| compound | symmetry | theory | result |
|---|---|---|---|
| CaMn(SO4)2 | P-3m1, trigonal | r²SCAN+U | mean Bader basin volume (Ca) 12.3 Å³; mean Bader basin volume (Mn) 10.4 Å³; mean Bader basin volume (S) 3.3 Å³; mean Bader basin volume (O) 15.3 Å³ |
| CaPtGeO6 | P-31c | DFT (r2SCAN) | mean Bader basin volume (Ca) 12.2 Å³; mean Bader basin volume (Pt) 11.6 Å³; mean Bader basin volume (Ge) 6.1 Å³; mean Bader basin volume (O) 13.7 Å³ |
| WNiSi | Pnma | DFT (r2SCAN) | mean Bader basin volume (W) 14.6 Å³; mean Bader basin volume (Ni) 11.4 Å³; mean Bader basin volume (Si) 11.6 Å³ |
| Pb5Ga3F19 | I4cm, tetragonal | DFT (r2SCAN) | mean Bader basin volume (Pb) 21.3 Å³; mean Bader basin volume (Ga) 6.5 Å³; mean Bader basin volume (F) 13.9 Å³ |